Computed values

r²SCAN+U run on Ni(VO)2(PO4)2 (space group P21/c), at 300 K finished: cubic anharmonic force as a percentage of the harmonic force at classical thermal displacements = 13, 4ph percentage of the scattering rate of heat-carrying modes = 12, percentage contribution of tunneling to thermal conductivity = 11
r²SCAN run on orthorhombic Ca5Ga2N4 (space group Cmce, #64), at 600 K finished: cubic anharmonic force as a percentage of the harmonic force at classical thermal displacements = 28, 4ph percentage of the scattering rate of heat-carrying modes = 12, percentage contribution of tunneling to thermal conductivity = 16